monoclinic Ca2As3 (P2/c) was studied in r2SCAN, where its bulk modulus equals 46 GPa. Within PBEsol, cubic VAg3Te4 (P-43m) is found to have a bulk modulus of 22 GPa. tetragonal AlTh3C3 (P4/mmm) was studied in r2SCAN, where its bulk modulus equals 134 GPa. Within MACE-MPA-0 (machine-learned potential), tetragonal Ba3GeSe4 (P4/mmm) is found to have a bulk modulus of 44 GPa. tetragonal Al3AuFe2 (P4/mmm) was studied in r2SCAN, where its bulk modulus equals 128 GPa. Within r2SCAN, orthorhombic ditungsten carbide (Pbcn) is found to have a bulk modulus of 353 GPa. Within r2SCAN, tetragonal Rh4FeHf5 (P4/mmm) is found to have a bulk modulus of 176 GPa. CuZn2F6 (P21/c) was studied in r2SCAN, where its bulk modulus equals 64 GPa. Within HSE06, triclinic AlPS2Se2 (P1) is found to have a bulk modulus of 22 GPa. Within r2SCAN, monoclinic CoCd31O16Te16 (C2) is found to have a bulk modulus of 67 GPa. Within LDA, trigonal MoSiGe (P3212) is found to have a bulk modulus of 205 GPa. C (Fd-3m) was studied in rev-vdW-DF2, where its bulk modulus equals 438 GPa. Experiment gives it a bulk modulus of 442 GPa (cubic, 298 K). Within r2SCAN+rVV10, Ba2BiInS5 (Cmc21) is found to have a bulk modulus of 46 GPa. orthorhombic La16As2O16Te3Se2 (Immm) was studied in r2SCAN+rVV10, where its bulk modulus equals 71 GPa. Within r2SCAN+U, Ca2AlWO6 (P21/c) is found to have a bulk modulus of 189 GPa. tetragonal BiScCa (I4/mmm) was studied in r2SCAN+rVV10, where its bulk modulus equals 49 GPa.